Cu₇O₄(AsO₄)F₄ [Fdd2] | r2SCAN (remark: the magnetic order is undecided) | largest atomic magnetic moment 0.91 μ_B | saturation magnetic polarisation Js 0.00 T | energy gain of the FM state over the most stable alternative spin configuration -40 meV per magnetic atom